Simulation summary

With r²SCAN+rVV10, we obtain for C28H28N2O4 (space group P-1) a heat of formation of -0.12 eV atom⁻¹.

Calculations on AlAg7 (space group Fmmm) with r²SCAN yield a V/N of 17.0 Å^3/atom.

Calculations on inverse trirutile WCr2O6 with r²SCAN+U yield a modulus of rigidity of 115 GPa and an elastic modulus (E) of 296 GPa.

Calculations on C15H8F2O (space group Pmn21) with r²SCAN+rVV10 yield a conduction-band effective mass along b of 3.6 m_e.